DFT results

At the r2SCAN meta-GGA level, SrPd₃Ag₉ [No. 12] shows an Im ε_inter at ħω = 3 eV of 7.7 and an Im ε_inter at ħω = 5 eV of 3.7. According to r2SCAN meta-GGA, AgH₃C₅O₃S [No. 2] (300 K) has a phonon frequency below which 50% of the heat is carried for a grain size of 100 nm of 30 cm^-1. According to r2SCAN meta-GGA, Sr₃Cu₂In₄ [No. 12] has a DOS at the Fermi level of 0.47 per eV per atom. According to r2SCAN with HSE06 band edges, the point defect Va_Sc in YScO₂Se [No. 11] (defect formation energy minimized over growth conditions) has a formation energy at the VBM for charge state +3 of 3.05 eV, a formation energy at the VBM for charge state -2 of 6.38 eV and a formation energy at the VBM for charge state -3 of 7.22 eV. According to r2SCAN+U, BaPbCu₂F₈ [No. 97] has an absolute value of the spin moment μS at the Cu site (SOC included) of 0.78 μ_B. According to r2SCAN+rVV10, C₁₀H₁₀BiBr₅N₂ [No. 2] has an electron effective mass m* of 7.60 m_0. According to r2SCAN meta-GGA, In5Ga7 [P1] has an average QTAIM charge of In of 0.18 e and an average QTAIM charge of Ga of -0.13 e. According to HSE06 hybrid DFT, SrLi₂Al₃ [No. 191] has a formation energy per atom of -0.21 eV/atom. According to r2SCAN+rVV10, the Ba₄As₂O(001) (I4/mmm)/CdGeAs₂(100) (I4̄2d) interface has a work of separation per unit area of 1.01 J/m², a shortest nearest-neighbour distance across the interface of 2.45 angstrom and a dipole potential step across the interface of -1.67 eV. At the r2SCAN meta-GGA level, Ca₂Pt₂Al₃Sn [No. 8] shows an absorption cross section per particle volume (C_abs/V) for a small sphere immersed in water, 400 to 700 nm of 18 μm²/μm³ and an absorption cross section per particle volume (C_abs/V) for a small sphere immersed in water, 700 to 1350 nm of 7.3 μm²/μm³. At the r2SCAN+rVV10 level, PbBiO2F [P3m1] shows a cohesive energy (E_coh) of 4.13 eV/atom, a density of 9.36 g/cc and a formation energy per atom including spin-orbit coupling of -1.538 eV/atom. At the r2SCAN meta-GGA level, La₂Ir₃PdSi₄ [No. 115] shows an elastic constant C33 of 238.7 GPa, an elastic constant C44 of 76.72 GPa, a polycrystalline Poisson's ratio ν (Hill average) of 0.369, a vL (polycrystal) of 4.752 km/s, an aggregate shear-wave velocity VS of 2.167 km/s and a Debye temperature from elastic constants of 278.4 K. At the r2SCAN+U+rVV10 level, CsMgFe₂I₈ [No. 1] shows a TMF of 19 K, a Curie-Weiss temperature θCW of -42 K, an energy width of the spin-wave spectrum of 3.6 meV and a maximum magnon velocity of 1.3 km/s. According to r2SCAN meta-GGA, BaInGa2Ge [Imm2] has an absorption cross section per particle volume (C_abs/V) for a small sphere immersed in water, 400 to 700 nm of 11 μm²/μm³ and an absorption cross section per particle volume (C_abs/V) for a small sphere immersed in water, 700 to 1350 nm of 4.2 μm²/μm³. At the r2SCAN+rVV10 with HSE06 band edges level, the point defect Va_Se in La₁₀Se₁₉ [No. 86] (8g (0.07, 0.61, 0.75)) (remark: further charges may be stable) shows a (2+/0) level relative to the valence band maximum of 0.23 eV, a (2+/0) level's depth below the conduction band minimum of 0.82 eV, a (0/2-) level relative to the valence band maximum of 0.97 eV and a (0/2-) level's depth below the conduction band minimum of 0.08 eV. According to r2SCAN meta-GGA, NbCoRu [No. 12] has an average QTAIM charge of Nb of 1.16 e, an average QTAIM charge of Co of -0.37 e and an average QTAIM charge of Ru of -0.80 e. According to r2SCAN+rVV10, the (103) surface of In₃SbTe₂ [No. 71] has an electron work function of 4.33 eV. According to HSE06 hybrid DFT, MnRhCoGe [No. 216] (+2% uniaxial deformation along [111]) has an electronic DOS in a window of about ±0.2 eV centered on the Fermi energy of 0.253 states/eV per atom, a spin polarization near the Fermi level of 39.63 % and a largest local magnetic moment (spin contribution) of 3.871 μ_B. At the HSE06 hybrid DFT level, YPd₅Sn [No. 123] shows an electronic DOS in a window of about ±0.2 eV centered on the Fermi energy of 0.156 states/eV per atom. At the r2SCAN meta-GGA level, Y as a dilute alloying solute in Ti₂AlC MAX phase [No. 194] (remark: it replaces Al) shows an E_sol at the solubility limit of 1.02 eV and a relaxation volume ΔV_rel of 6.5 Å³ per solute atom. According to r2SCAN meta-GGA, Sc₂(SeO₃)₃·3H₂O [No. 161] has a mean Bader basin volume V_Bader of Sc of 8.5 Å^3, a mean Bader basin volume V_Bader of H of 2.0 Å^3, a mean Bader basin volume V_Bader of Se of 16.6 Å^3 and a mean Bader basin volume V_Bader of O of 16.6 Å^3. At the r2SCAN meta-GGA level, chalcopyrite CuGaS₂ (biaxially strained by +1.5% in the (001) plane) shows a lowest zone-center optical phonon frequency (negative if imaginary) of 81.86 cm^-1. At the r2SCAN+U shifted to the HSE06 gap level, ZnCr₂O₆ [No. 12] shows a calculated onset energy in excess of the band gap Eg of 0.56 eV, a direct-transition absorption onset at α = 10 × 10⁴ cm⁻¹ of 3.01 eV, a linear absorption coefficient (direct transitions, 589 nm) of 0.00 per μm and a maximum theoretical PV efficiency for a 0.5-micrometer-thick absorber (direct absorption only) of 4.6 %. According to r2SCAN with HSE06 band edges, the point defect Hᵢ in YF₃ [No. 176] has a zero-phonon line (ZPL) for hole capture at q = 0 of 6.60 eV, a lattice relaxation energy for hole capture by the 0 charge state of 4.92 eV, a PL peak position for radiative hole capture by the 0 charge state of 1.68 eV and a FWHM at 300 K of the luminescence from hole capture by a centre of charge 0 of 1.22 eV.